Calculations on NiAs-type chromium monoantimonide [P6₃/mmc, #194] with PBE yield a volume of the unit cell (4 atoms) of 81.80 Å³.
Calculations on alpha-PbO2-type titanium(IV) oxide with Buckingham (force field) yield a volume of the unit cell (Z = 4) of 120.1 Å³ and a volume per atom of 10.01 Å³.
Calculations on Y₆As₂PSe₃ [C2/m, #12] with r2SCAN yield a volume of the unit cell (Z = 2) of 577.9 Å³.
Calculations on Cu4ZnMn2O8Te [C2/m] with r2SCAN+U yield a volume of the unit cell of 409.0 Å³ and a number of atoms in the cell of 32.